First-principles data

* intermetallic Nb$_3$Ru (Fm$\bar{3}$m): r2SCAN meta-GGA Re(ε) at 633 nm -9.9, imaginary dielectric function ε$_2$(633 nm) 32
* titanium rhodium palladium germanide (TiRhPdGe) (I$\bar{4}$m2): r2SCAN meta-GGA Re(ε) at 633 nm 8.6, imaginary dielectric function ε$_2$(633 nm) 23